Calculated properties

Nb(110) on Ru-ended RuSi(111) (caesium chloride structure) by r2SCAN+rVV10 (remark: this method failed its lab check) -> reversible work per unit area to separate the interface into two free surfaces 4.36 J m-2, work of adhesion Wad (at most 2γ_metal) 4.36 J m-2, Young contact angle θY 41 degrees
BaV₂F₁₂ (space group C2, No. 5) by r2SCAN + SOC -> spin splitting of the valence band 2 meV, spin splitting of the conduction band 2 meV
Pt₂SnS₆ (space group C2/m, No. 12), Sb(Sn) center by hybrid DFT (HSE06) -> charge-state transition level (1+/0) referenced to the VBM 1.47 eV, charge-state transition level (1+/0) under the CBM 0.46 eV, charge-state transition level (0/1−) referenced to the VBM 1.91 eV, charge-state transition level (0/1−) under the CBM 0.01 eV
Ca₂CoAgN (space group P4/mmm, No. 123) by r2SCAN + SOC -> Co orbital moment for magnetization along the c axis 0.038 μB, Co orbital moment for magnetization along the a axis 0.050 μB